When In2SnS5 (space group P1) is calculated with PBEsol+D3(BJ), the cell volume is 208.6 Å³ and the number of formula units Z is 1.
We ran PET-MAD-S 1.6 (machine-learned potential) on tetragonal Cs2Na2OAt2 (space group I4/mmm) and found that its cell volume is 533.1 Å³ and its number of formula units Z is 2.